NpPuTe6 (space group Amm2, No. 38) by r2SCAN+rVV10 => formation energy relative to the convex hull 0.0 meV atom⁻¹, cohesion energy 3.92 eV per atom, crystal density 8.45 g/cm^3
RbCu2VS4 (space group Ama2, No. 40) by DFT (r2SCAN) => ε_inf 5.40, lattice contribution to the static dielectric constant 2.83, n 2.32, birefringence 0.334, electronic zero-frequency reflectivity R(0) 0.159, αel 26.1 Å³ per formula unit